Q: What does r²SCAN give for Ti8MnPd3 (space group P4/mmm)?
A: The g(E_F) is 0.81 per eV per atom.

Task: estimate the r²SCAN result for the Sr-Fe-Sn compound SrFe4Sn6 (space group Fmm2, #42).
Answer: g(E_F) 0.40 per eV per atom

Q: What does r²SCAN give for Nb2IrGa3 (space group P63/mmc)?
A: The g(E_F) is 0.40 per eV per atom.

Q: What does r²SCAN give for YIr3B4 (yttrium iridium boride) (space group P63/m, #176)?
A: The g(E_F) is 0.11 per eV per atom.